- niobium disilicide (NbSi₂) (space group Cmcm): DFT (PBEsol) unit cell volume (12 atoms) 177.1 Å³
- CaIn₂Sb (space group P4/mmm): DFT-LDA unit cell volume (4 atoms) 99.91 Å³, volume per atom 24.98 Å³